DFT results

Compound  Symmetry  Theory  Remark  Full-matrix-element hole mobility [cm²/Vs]
AgAl3As2Te2  P-4m2  full matrix elements in PBEsol, on HSE06's bands  not converged  42